[r²SCAN+D3] La3Ni (Pnma): cell volume = 469.1 Å³, number of formula units Z = 4, volume per atom = 29.32 Å³
[optB86b-vdW] Zn5Se4S (R3m): unit cell volume (hexagonal axes) = 670.5 Å³, number of formula units Z = 3